Simulation summary

[r²SCAN] NiCu2Be2 (space group P4/mbm): density = 6.97 g/cm3, signed distance to the hull of all other phases (positive above) = 173 meV/atom, cohesive energy per atom = 4.07 eV per atom, DOS at EF = 0.37 per eV per atom
[r²SCAN] ZnGe4Te5 (space group P3m1, #156), (01-12) facet: γ_surf = 0.31 J/m^2